Formula; Symmetry; Theory; Remark; Result
Ni7O8; Fm-3m; r2SCAN+U; -; "unit cell volume 571.2 Å³; number of atoms in the cell 60"
Ca2Fe3O7; R3m, rhombohedral; r2SCAN+U; -; "unit cell volume (hexagonal axes, 72 atoms) 1151 Å³; volume per atom 15.98 Å³"
N5NbTi2Zr2; C2/m, monoclinic; r2SCAN; -; "unit cell volume (20 atoms) 216.6 Å³; volume per atom 10.83 Å³"
AgLu2Ge2; P4/mbm; PBEsol; -; "unit cell volume 197.5 Å³; number of atoms in the cell 10"
Ba2O6VY; Fm-3m, cubic; r2SCAN; -; "unit cell volume 562.4 Å³; number of formula units Z 4"
HfNi4ScSi2; Amm2, orthorhombic; SevenNet-0 (machine-learned potential); -; "unit cell volume 220.9 Å³; number of atoms in the cell 16"
MnNi3Ge2; Pnma; PBE; -; unit cell volume (24 atoms) 304.1 Å³
Ca4Ir6O19; I23, cubic; r2SCAN; -; "unit cell volume 747.0 Å³; number of atoms in the cell 58; volume per atom 12.88 Å³"
CrAmI6; C2/m; r2SCAN+U+rVV10; -; "unit cell volume (Z = 2) 648.5 Å³; volume per atom 40.53 Å³"
CN4V4W; P3m1, trigonal; PBEsol; -; unit cell volume (Z = 1) 89.08 Å³
TaV3Pd4; Fmm2; PET-OMAD-S (machine-learned potential); doubtful; "unit cell volume 463.0 Å³; number of formula units Z 4"
Ba2CuInO3S; P4/nmm, tetragonal; PBEsol; -; "unit cell volume 279.1 Å³; number of formula units Z 2"